DFT results

La2MoO5 in #83; DFT-r2SCAN; cell volume V (64 atoms) 973.4 Å³
lutetium oxychloride (LuOCl) in #166; r2SCAN+rVV10; cell volume V (hexagonal axes) 325.4 Å³; number of formula units Z 6
AsBi3Ga3In in #160; DFT-r2SCAN; cell volume V (hexagonal axes) 749.3 Å³; number of formula units Z 3
InRh2Y in #225; DFT-r2SCAN; cell volume V 287.4 Å³; number of formula units Z 4